Calculated properties

compound, symmetry, system, theory, remark, electron effective mass m* [m0]
C6H4N2Se, P21/c, at 6 GPa, r2SCAN+D3(BJ), doubtful: the result may have an error that comes from the set-up or the analysis, 2.83